Y4TeS3 [P63/mmc]
functional: r²SCAN
plasma frequency: 2.57 eV
rms Fermi velocity: 4.25 ×10⁵ m/s
resistivity times mean free path: 34.7 ×10⁻¹⁶ Ω m²
lowest plasma frequency: 1.52 eV
highest plasma frequency: 2.96 eV
resistivity times mean free path along best axis: 27.0 ×10⁻¹⁶ Ω m²

Y-Pt-In compound Y2Pt2In [P4/mbm]
functional: r²SCAN
plasma frequency: 4.35 eV
rms Fermi velocity: 5.21 ×10⁵ m/s
resistivity times mean free path: 15.1 ×10⁻¹⁶ Ω m²
lowest plasma frequency: 4.22 eV
highest plasma frequency: 4.61 eV
resistivity times mean free path along best axis: 13.1 ×10⁻¹⁶ Ω m²

Ca-Ni-Sn compound Ca2Ni3Sn [R-3m]
functional: r²SCAN
plasma frequency: 4.17 eV
rms Fermi velocity: 4.53 ×10⁵ m/s
resistivity times mean free path: 13.8 ×10⁻¹⁶ Ω m²
lowest plasma frequency: 3.41 eV
highest plasma frequency: 5.37 eV
resistivity times mean free path along best axis: 9.00 ×10⁻¹⁶ Ω m²

Ba-Y-Ga compound BaY2Ga6 [P6/mmm]
functional: r²SCAN
plasma frequency: 3.42 eV
rms Fermi velocity: 4.75 ×10⁵ m/s
resistivity times mean free path: 22.0 ×10⁻¹⁶ Ω m²
lowest plasma frequency: 3.05 eV
highest plasma frequency: 3.59 eV
resistivity times mean free path along best axis: 21.0 ×10⁻¹⁶ Ω m²

thallium rhodium chloride (Tl3RhCl7) [Cm]
functional: r2SCAN+rVV10
plasma frequency: 1.12 eV
rms Fermi velocity: 1.37 ×10⁵ m/s
resistivity times mean free path: 55.3 ×10⁻¹⁶ Ω m²
lowest plasma frequency: 0.89 eV
highest plasma frequency: 1.39 eV
resistivity times mean free path along best axis: 36.7 ×10⁻¹⁶ Ω m²

Al4V8C3N [P-3m1]
functional: r²SCAN
plasma frequency: 3.86 eV
rms Fermi velocity: 3.37 ×10⁵ m/s
resistivity times mean free path: 12.7 ×10⁻¹⁶ Ω m²
lowest plasma frequency: 1.58 eV
highest plasma frequency: 4.59 eV
resistivity times mean free path along best axis: 9.24 ×10⁻¹⁶ Ω m²

CoRhSb2 [Pmma]
functional: r²SCAN
plasma frequency: 3.39 eV
rms Fermi velocity: 4.01 ×10⁵ m/s
resistivity times mean free path: 18.7 ×10⁻¹⁶ Ω m²
lowest plasma frequency: 3.25 eV
highest plasma frequency: 3.57 eV
resistivity times mean free path along best axis: 18.1 ×10⁻¹⁶ Ω m²

SrPd4Ag [F-43m]
functional: r²SCAN
plasma frequency: 4.15 eV
rms Fermi velocity: 4.52 ×10⁵ m/s
resistivity times mean free path: 13.7 ×10⁻¹⁶ Ω m²

cesium potassium barium chloride (Cs4K3BaCl8) [R-3m]
functional: r2SCAN+rVV10
plasma frequency: 1.77 eV
rms Fermi velocity: 3.59 ×10⁵ m/s
resistivity times mean free path: 57.2 ×10⁻¹⁶ Ω m²
lowest plasma frequency: 1.73 eV
highest plasma frequency: 1.79 eV
resistivity times mean free path along best axis: 56.2 ×10⁻¹⁶ Ω m²

MgPt5Ge [P4/mmm]
functional: r²SCAN
plasma frequency: 5.14 eV
rms Fermi velocity: 5.19 ×10⁵ m/s
resistivity times mean free path: 10.9 ×10⁻¹⁶ Ω m²
lowest plasma frequency: 4.75 eV
highest plasma frequency: 5.33 eV
resistivity times mean free path along best axis: 10.5 ×10⁻¹⁶ Ω m²

Y2RuPd [P4/mmm]
functional: r²SCAN
plasma frequency: 4.77 eV
rms Fermi velocity: 6.09 ×10⁵ m/s
resistivity times mean free path: 14.2 ×10⁻¹⁶ Ω m²
lowest plasma frequency: 4.66 eV
highest plasma frequency: 4.98 eV
resistivity times mean free path along best axis: 14.0 ×10⁻¹⁶ Ω m²

Sc2Mg2CuAuZn2 [P-4m2]
functional: r²SCAN
plasma frequency: 5.11 eV
rms Fermi velocity: 5.93 ×10⁵ m/s
resistivity times mean free path: 12.0 ×10⁻¹⁶ Ω m²
lowest plasma frequency: 4.98 eV
highest plasma frequency: 5.18 eV
resistivity times mean free path along best axis: 11.7 ×10⁻¹⁶ Ω m²

Sc6WSb2 [P-62m]
functional: r²SCAN
plasma frequency: 1.06 eV
rms Fermi velocity: 1.71 ×10⁵ m/s
resistivity times mean free path: 80.7 ×10⁻¹⁶ Ω m²
lowest plasma frequency: 0.83 eV
highest plasma frequency: 1.16 eV
resistivity times mean free path along best axis: 67.5 ×10⁻¹⁶ Ω m²

La-Pd-Au compound LaPd5Au2 [I4/mmm]
functional: r²SCAN
plasma frequency: 3.69 eV
rms Fermi velocity: 5.88 ×10⁵ m/s
resistivity times mean free path: 23.1 ×10⁻¹⁶ Ω m²
lowest plasma frequency: 3.57 eV
highest plasma frequency: 3.92 eV
resistivity times mean free path along best axis: 21.0 ×10⁻¹⁶ Ω m²

La-Ir-Sn compound LaIrSn3 [Pmn21]
functional: r²SCAN
plasma frequency: 2.00 eV
rms Fermi velocity: 3.34 ×10⁵ m/s
resistivity times mean free path: 47.4 ×10⁻¹⁶ Ω m²
lowest plasma frequency: 1.75 eV
highest plasma frequency: 2.32 eV
resistivity times mean free path along best axis: 41.7 ×10⁻¹⁶ Ω m²

Eu-Rh-In compound EuRhIn [Pnma]
functional: r²SCAN
plasma frequency: 3.32 eV
rms Fermi velocity: 3.48 ×10⁵ m/s
resistivity times mean free path: 18.0 ×10⁻¹⁶ Ω m²
lowest plasma frequency: 3.00 eV
highest plasma frequency: 3.74 eV
resistivity times mean free path along best axis: 13.8 ×10⁻¹⁶ Ω m²

scandium niobium boride (ScNbB4) [Immm]
functional: r²SCAN
plasma frequency: 4.23 eV
rms Fermi velocity: 7.10 ×10⁵ m/s
resistivity times mean free path: 20.5 ×10⁻¹⁶ Ω m²
lowest plasma frequency: 4.14 eV
highest plasma frequency: 4.32 eV
resistivity times mean free path along best axis: 20.0 ×10⁻¹⁶ Ω m²

Mn-Ni-Zn compound Mn2Ni5Zn2 [C2/m]
functional: r²SCAN
plasma frequency: 2.77 eV
rms Fermi velocity: 2.98 ×10⁵ m/s
resistivity times mean free path: 20.8 ×10⁻¹⁶ Ω m²
lowest plasma frequency: 1.59 eV
highest plasma frequency: 3.26 eV
resistivity times mean free path along best axis: 14.7 ×10⁻¹⁶ Ω m²

copper iron selenide (Cu4FeSe4) [I-42m]
functional: r²SCAN
plasma frequency: 2.84 eV
rms Fermi velocity: 4.48 ×10⁵ m/s
resistivity times mean free path: 30.4 ×10⁻¹⁶ Ω m²
lowest plasma frequency: 2.75 eV
highest plasma frequency: 2.89 eV
resistivity times mean free path along best axis: 29.4 ×10⁻¹⁶ Ω m²

CaLa2Ru6P6 [Immm]
functional: r²SCAN
plasma frequency: 3.22 eV
rms Fermi velocity: 4.02 ×10⁵ m/s
resistivity times mean free path: 20.8 ×10⁻¹⁶ Ω m²
lowest plasma frequency: 2.48 eV
highest plasma frequency: 3.64 eV
resistivity times mean free path along best axis: 16.6 ×10⁻¹⁶ Ω m²

Mn-Au compound Mn3Au5 [C2/m]
functional: r²SCAN
plasma frequency: 4.29 eV
rms Fermi velocity: 5.98 ×10⁵ m/s
resistivity times mean free path: 16.8 ×10⁻¹⁶ Ω m²
lowest plasma frequency: 3.90 eV
highest plasma frequency: 4.52 eV
resistivity times mean free path along best axis: 14.9 ×10⁻¹⁶ Ω m²

lithium protactinium vanadium selenide (Li3Pa3VSe8) [R-3m]
functional: r²SCAN
plasma frequency: 1.03 eV
rms Fermi velocity: 1.43 ×10⁵ m/s
resistivity times mean free path: 71.1 ×10⁻¹⁶ Ω m²
lowest plasma frequency: 0.77 eV
highest plasma frequency: 1.14 eV
resistivity times mean free path along best axis: 59.0 ×10⁻¹⁶ Ω m²

BaNi4Sb12 [Im-3]
functional: r²SCAN
plasma frequency: 3.83 eV
rms Fermi velocity: 4.42 ×10⁵ m/s
resistivity times mean free path: 16.4 ×10⁻¹⁶ Ω m²

niobium manganese phosphide (NbMnP2) [Pnma]
functional: r²SCAN
plasma frequency: 1.28 eV
rms Fermi velocity: 1.76 ×10⁵ m/s
resistivity times mean free path: 57.7 ×10⁻¹⁶ Ω m²
lowest plasma frequency: 0.90 eV
highest plasma frequency: 1.53 eV
resistivity times mean free path along best axis: 42.6 ×10⁻¹⁶ Ω m²

Ca-Ag-In compound Ca2Ag4In3 [Cmce]
functional: r²SCAN
plasma frequency: 4.61 eV
rms Fermi velocity: 7.07 ×10⁵ m/s
resistivity times mean free path: 17.4 ×10⁻¹⁶ Ω m²
lowest plasma frequency: 4.53 eV
highest plasma frequency: 4.71 eV
resistivity times mean free path along best axis: 16.3 ×10⁻¹⁶ Ω m²

CoPtGeAs [P3m1]
functional: r²SCAN
plasma frequency: 5.19 eV
rms Fermi velocity: 5.87 ×10⁵ m/s
resistivity times mean free path: 11.3 ×10⁻¹⁶ Ω m²
lowest plasma frequency: 4.21 eV
highest plasma frequency: 5.61 eV
resistivity times mean free path along best axis: 9.68 ×10⁻¹⁶ Ω m²

LiEu2IrO6 [P21/c]
functional: r²SCAN
plasma frequency: 0.57 eV
rms Fermi velocity: 0.47 ×10⁵ m/s
resistivity times mean free path: 82.5 ×10⁻¹⁶ Ω m²
lowest plasma frequency: 0.39 eV
highest plasma frequency: 0.71 eV
resistivity times mean free path along best axis: 59.7 ×10⁻¹⁶ Ω m²

hafnium titanium carbide (Hf2TiC3) [P-3m1]
functional: r²SCAN
plasma frequency: 3.71 eV
rms Fermi velocity: 7.03 ×10⁵ m/s
resistivity times mean free path: 26.1 ×10⁻¹⁶ Ω m²
lowest plasma frequency: 3.69 eV
highest plasma frequency: 3.75 eV
resistivity times mean free path along best axis: 25.3 ×10⁻¹⁶ Ω m²

lithium niobium oxide (Li2NbO3) [Immm]
functional: r²SCAN
plasma frequency: 3.83 eV
rms Fermi velocity: 4.77 ×10⁵ m/s
resistivity times mean free path: 16.9 ×10⁻¹⁶ Ω m²
lowest plasma frequency: 1.00 eV
highest plasma frequency: 5.47 eV
resistivity times mean free path along best axis: 9.37 ×10⁻¹⁶ Ω m²

Cu-In-Sn compound CuInSn2 [R3m]
functional: r²SCAN
plasma frequency: 6.76 eV
rms Fermi velocity: 11.3 ×10⁵ m/s
resistivity times mean free path: 12.6 ×10⁻¹⁶ Ω m²
lowest plasma frequency: 6.15 eV
highest plasma frequency: 7.04 eV
resistivity times mean free path along best axis: 11.7 ×10⁻¹⁶ Ω m²

La-Cu compound La5Cu3 [P4/mmm]
functional: r²SCAN
plasma frequency: 3.32 eV
rms Fermi velocity: 3.54 ×10⁵ m/s
resistivity times mean free path: 17.0 ×10⁻¹⁶ Ω m²
lowest plasma frequency: 0.90 eV
highest plasma frequency: 4.02 eV
resistivity times mean free path along best axis: 11.6 ×10⁻¹⁶ Ω m²

Ta-Nb-Fe compound TaNbFe2 [Fm-3m]
functional: r²SCAN
plasma frequency: 5.20 eV
rms Fermi velocity: 4.67 ×10⁵ m/s
resistivity times mean free path: 8.92 ×10⁻¹⁶ Ω m²
spin polarisation of current: 58 %